First-principles data

Compound & Symmetry & Theory & Spin magnetic moment μ$_S$ on the chromium atom [Bohr magnetons] \\
\hline
Cr2(SO4)3 & R-3 & B3LYP & 2.44 \\